Calculations on N2OTaTi (space group Fmmm) with MACE-MPA-0 (machine-learned potential) yield a volume of the conventional unit cell (Z = 8) of 465.0 Å³.
With SevenNet-0 (machine-learned potential), we obtain for TiGaBr6 (titanium gallium bromide) (space group R-3) a volume of the unit cell (hexagonal axes, Z = 3) of 697.5 Å³.
With DFT-PBEsol, we obtain for AgCuAlIn3 (space group I212121) a unit-cell volume (Z = 4) of 496.0 Å³ and a volume per atom of 20.66 Å³.
With hybrid DFT (HSE06), we obtain for Ta3Te4 (tantalum telluride) (space group P63/m) a unit cell volume of 359.9 Å³, a number of formula units Z of 2 and a volume per atom of 25.71 Å³.
Calculations on Br2MnP2V (space group Pm) with SevenNet-0 (machine-learned potential) yield a cell volume of 116.3 Å³, a number of formula units Z of 1 and a volume per atom of 19.38 Å³.
Calculations on LiHfRhPb intermetallic (space group F-43m) with optB88-vdW yield a cell volume V of 285.0 Å³, a number of formula units Z of 4 and a volume per atom of 17.81 Å³.
With HSEsol, we obtain for Mg2ZnO3 (magnesium zinc oxide) (space group P-3m1) a unit-cell volume (Z = 1) of 55.32 Å³.
Calculations on B2NP (space group R3m) with MACE-MPA-0 (machine-learned potential) yield a volume of the conventional unit cell (hexagonal axes, 12 atoms) of 107.9 Å³ and a volume per atom of 8.991 Å³.
Calculations on ScV2Ga4 (space group I4/mmm) with DFT (r2SCAN) yield a unit-cell volume of 214.2 Å³ and a number of atoms in the cell of 14.
With HSE06+D3, we obtain for Sb2SeSn (space group R3m) a unit-cell volume (hexagonal axes, 12 atoms) of 331.9 Å³.
With DFT (r2SCAN), we obtain for Mg8Ni3Rh intermetallic (space group C2/m) a volume of the conventional unit cell (Z = 2) of 397.7 Å³ and a volume per atom of 16.57 Å³.
With rev-vdW-DF2, we obtain for I2Sn2Te (space group R-3m) a cell volume V (hexagonal axes, Z = 3) of 561.1 Å³.
With hybrid DFT (HSE06), we obtain for ZrGa2Al3 intermetallic (space group P-4m2) a cell volume (Z = 1) of 109.0 Å³.
With DFT (r2SCAN), we obtain for Y6Pd2LiZn3 intermetallic (space group I4mm) a unit cell volume of 539.9 Å³ and a number of formula units Z of 2.
With hybrid DFT (HSE06), we obtain for MgY2ScC (space group P4/mmm) a cell volume (Z = 1) of 115.0 Å³.
With MACE-MPA-0+D3(BJ) (machine-learned potential), we obtain for LaSbO4 (space group Pbcn) a cell volume V (24 atoms) of 361.8 Å³.